Calculated properties

crystal & symmetry & theory & remark & result \\
\hline
Al$_3$Pd$_2$Ti & P$\bar{3}$m1 & r2SCAN meta-GGA & - & maximum local moment m$_{max}$ 0.92 μ_B; J$_s$ 0.00 T; Fermi-level spin polarization magnitude 0.00 %; energy gain of the FM state over the most stable alternative spin configuration -38 meV per magnetic atom \\
MgCr2Pd5Pt4 & P4/mmm & r2SCAN meta-GGA & - & maximum local moment m$_{max}$ 3.30 μ_B; J$_s$ 0.00 T; Fermi-level spin polarization magnitude 0.00 %; energy gain of the FM state over the most stable alternative spin configuration -68 meV per magnetic atom \\
CrGaV$_6$ & Pm$\bar{3}$ & r2SCAN meta-GGA & - & maximum local moment m$_{max}$ 1.83 μ_B; J$_s$ 0.02 T; Fermi-level spin polarization magnitude 19 %; energy gain of the FM state over the most stable alternative spin configuration 81 meV per magnetic atom \\
Cr$_2$Sn & P4/nmm & r2SCAN+rVV10 & - & maximum local moment m$_{max}$ 3.02 μ_B; J$_s$ 0.00 T; Fermi-level spin polarization magnitude 0.00 % \\
Ba2CuO3 & Immm & r2SCAN+rVV10 & - & maximum local moment m$_{max}$ 0.41 μ_B; J$_s$ 0.00 T; energy gain of the FM state over the most stable alternative spin configuration -51 meV per magnetic atom \\
Li47TcO23N & Pm & r2SCAN meta-GGA & the magnetic order is undecided & maximum local moment m$_{max}$ 0.29 μ_B; J$_s$ 0.02 T \\
Fe$_3$MnTa$_2$ & P6$_3$/mmc & r2SCAN meta-GGA & - & maximum local moment m$_{max}$ 2.60 μ_B; J$_s$ 0.30 T; Fermi-level spin polarization magnitude 1 %; energy gain of the FM state over the most stable alternative spin configuration -25.4 meV per magnetic atom \\
Lu$_7$O$_{32}$ScW$_8$ & C2 & r2SCAN+U & the magnetic order is undecided & maximum local moment m$_{max}$ 0.40 μ_B; J$_s$ 0.00 T; energy gain of the FM state over the most stable alternative spin configuration -2 meV per magnetic atom \\